1. Cu2ScO4 (space group C2/c): r2SCAN+U spin-spiral energy gain over the lowest collinear state 0.0 meV per magnetic atom, portion of the energy cost of twisting the magnetic order offset by frustrated couplings 50 %, departure from collinearity between the closest mutually rotated neighbouring moments in the spiral 0.00 °, spin rotation per unit length along the spiral propagation direction 0 ° per nm
2. CuMnO2 (space group C2/m): r2SCAN+U spin-spiral energy gain over the lowest collinear state 0.0 meV per magnetic atom, portion of the energy cost of twisting the magnetic order offset by frustrated couplings 30 %, departure from collinearity between the closest mutually rotated neighbouring moments in the spiral 0.00 °, spin rotation per unit length along the spiral propagation direction 0 ° per nm